Computed values

In$_3$Fe$_2$ in P$\bar{3}$m1 by r2SCAN meta-GGA → cell volume V (5 atoms) 96.20 Å³, volume per atom 19.24 Å³